{"compound": "YNi2Ge2", "space_group": "I4/mmm", "method": "r2SCAN", "magnetic moment [μB/formula unit]": 0.00}
{"compound": "Sn4Co3CaO12", "space_group": "Im-3, #204", "method": "PBE+U", "remark": "another spin order may be lower", "magnetic moment [μB/formula unit]": 3.0}
{"compound": "CuCo", "space_group": "Cm, #8", "method": "PBE", "remark": "another spin order may be lower", "magnetic moment [μB/formula unit]": 1.60}
{"compound": "Zr2BBr2", "space_group": "R-3m, #166", "method": "r2SCAN+rVV10", "magnetic moment [μB/formula unit]": 0.00}
{"compound": "Li2NiW2O8", "space_group": "P-1", "method": "r2SCAN+U", "magnetic moment [μB/formula unit]": 0.00}
{"compound": "C15b Ni4MgCa", "method": "r2SCAN", "magnetic moment [μB/formula unit]": 1.38}
{"compound": "Al3Ru4Cr", "space_group": "P4/mmm, #123", "method": "r2SCAN", "magnetic moment [μB/formula unit]": 0.00}
{"compound": "Ti4GdC2O4", "space_group": "P2/c, #13", "method": "r2SCAN", "remark": "the magnetic order is undecided", "magnetic moment [μB/formula unit]": 0.00}
{"compound": "SnZr2MgO6", "space_group": "Ibca, #73", "method": "r2SCAN+rVV10", "magnetic moment [μB/formula unit]": 0.00}
{"compound": "Zr3PdPt2Sn3", "space_group": "P3m1", "method": "r2SCAN+rVV10", "magnetic moment [μB/formula unit]": 0.00}
{"compound": "CsOsF6", "space_group": "R-3m", "method": "LDA", "remark": "other calculations of this phase find no net moment", "magnetic moment [μB/formula unit]": 3.00}
{"compound": "Ni2CrS4", "space_group": "Imma", "method": "r2SCAN", "magnetic moment [μB/formula unit]": 2.1}